According to DFT (LDA), MnCoAs$_{2}$ (Pmn2$_{1}$) has a DOS near E$_{F}$ (about ±0.2 eV) of 0.899 states/eV per atom, a spin polarization P close to the Fermi level of -61.66 % and a largest on-site spin moment of 1.481 μ_B.
According to DFT-r2SCAN, magnesium silicon phosphide (P$\bar{4}$m2) has a formation energy of -0.43 eV atom⁻¹.
When unstrained NaF (Fm-3m) is measured, the band gap is 11.9 eV. According to DFT-PBE, rock-salt NaF (Fm-3m) (-3% uniaxial strain along [110], other dimensions held) has a calculated E$_{g}$ (direct) of 6.198 eV.
At the SevenNet-l3i5 (machine-learned potential) level, niobium nitride (Fm$\bar{3}$m) shows a structural energy difference relative to the P63/mmc form of 170.7 meV per atom.
According to r2SCAN, SnSe with 10^18.35 sodium dopant atoms per cubic centimetre, synthesized at 330 °C with the anion share set to 1 (remark: an upper limit) has a log₁₀(compensating charge density/cm⁻³) of 12.
According to r2SCAN+rVV10, RbMn3CrO8 (P-3m1) has a modulus of rigidity (G) of 31 GPa and a Young's modulus of elasticity of 79 GPa.
At the DFT-r2SCAN level, NaCu4S4 (P-3m1) shows a crystallographic density D$_{x}$ of 4.46 g cm⁻³, a crystal binding energy relative to isolated atoms of 3.64 eV atom⁻¹ and a total density of states (TDOS) at E$_{F}$ of 0.24 per eV per atom.
According to DFT-PBEsol, Pt$_{2}$LuSi (P6$_{3}$/mmc) (wavelength: 633, thickness: 10) has a color coordinate b* of 11, a C* (CIE L*C*h) of 13, a flat-surface solar absorptance of 45 %, a visible light transmittance of a film 10 nm thick of 44 %, a hyperbolic window width ΔE of 0.00 eV and a reflectance contrast between polarisations at 633 nm of 22 points.
At the r2SCAN+U level, Ba3Ni2Tc2O12 (R3m) shows a largest atomic magnetic moment of 1.71 μ_B, a saturation magnetization of 0.00 T and an energy of the lowest non-ferromagnetic order relative to the ferromagnetic state of -20 meV per magnetic atom.
According to GW (G0W0 from PBE), cubic rubidium selenide has a calculated E$_{g}$ (direct) of 3.617 eV.
At the DFT-PBE level, the (001) Zr$_{3}$CN$_{2}$ surface (I4/mmm) (20.9 Å film) shows an average nearest-neighbor distance of 2.282 angstrom, an extent of the slab's atomic coordinates along the surface normal of 18.64 angstrom and a separation of the closest pair of atoms of 2.179 angstrom.
According to r2SCANh, Ca2YNbO6 (R-3) has a calculated band gap E$_{g}$ of 5.32 eV.
According to DFT-r2SCAN, BiSrI (P4/nmm) has a formation energy of -1.35 eV atom⁻¹.
At the PET-OMAD-S (machine-learned potential) level, KNa3I4 (Pm-3m) shows a S-wave velocity of the polycrystalline material of 1.449 km/s and an elastic-constant Debye temperature T$_{D}$ of 145.5 K.
At the RPBE level, VWN$_{2}$ (P$\bar{6}$m2) shows a DOS near E$_{F}$ (about ±0.2 eV) of 0.517 states/eV per atom and a mean magnitude of the group velocity on the Fermi surface of 4.105 10⁵ m/s.
According to r2SCAN+U, MnCo$_{3}$O$_{6}$ (R3) has a crystallographic density D$_{x}$ of 5.78 g cm⁻³.
At the DFT-r2SCAN level, Nb$_{3}$Mg$_{2}$Y$_{2}$B$_{12}$ (P$\bar{6}$m2) shows a formation energy of -0.65 eV atom⁻¹.
According to DFT-r2SCAN, NpInNa$_{2}$O$_{6}$ (P2$_{1}$/c) (temperature: 300) has a highest principal lattice thermal conductivity (LTC) at 300 K from an r2SCAN phonon BTE calculation of 3.36 W/(m K), a mean κ$_{lat}$ at 300 K with no phonon–isotope scattering (r2SCAN phonon BTE) of 3.25 W/(m K), a fractional four-phonon contribution to the inverse lifetime of heat-carrying phonons at 300 K from Boltzmann transport theory at the r2SCAN level of 13 % and a phonon mean-free-path at a normalised accumulated thermal conductivity of 0.5 at 300 K (Peierls–Boltzmann equation, r²SCAN) of 11.1 nm.
At the DFT-r2SCAN level, AcTeBr (P4/nmm) shows a mean atomic volume of 33.6 A^3/atom.
According to DFT-PBEsol, Ga$_{2}$Au (Fm$\bar{3}$m) (on the lattice of PtGa2) has an incompressibility of 134 GPa.
At the DFT-PBE level, CoHfGe$_{2}$Si$_{2}$ (R3m) (-1% biaxial strain in the (11-20) plane) shows a mean atomic volume of 16.2 A^3/atom.
According to DFT-r2SCAN, Pt$_{3}$Ti$_{3}$Ge$_{2}$Si (P3m1) has a crystallographic density D$_{x}$ of 9.63 g cm⁻³, an energy relative to the most stable decomposition products of 4 meV per atom and a crystal binding energy relative to isolated atoms of 5.84 eV atom⁻¹.
At the DFT-PBEsol level, HgCd$_{2}$S$_{2}$Se (I$\bar{4}$m2) (remark: without LO-TO splitting) shows a highest phonon wavenumber at q = 0 (without LO–TO splitting) of 274 1/cm.
At the DFT (LDA) level, Zr$_{2}$LaNaO$_{6}$ (Fm$\bar{3}$m) shows a calculated band gap E$_{g}$ of 2.63 eV.